{"compound": "Sr2NiPt5Ga8", "space_group": "Imma", "system": "two solute atoms far from each other", "method": "PET-MAD-S 1.6 (machine-learned potential)", "energy of the pair relative to the two isolated defects [eV]": -0.030}
{"compound": "YIn7P8", "space_group": "Fmmm", "system": "short dopant–dopant distance", "method": "HSE06", "remark": "doubtful: it includes the strain energy of another functional's geometry", "energy of the pair relative to the two isolated defects [eV]": -0.087}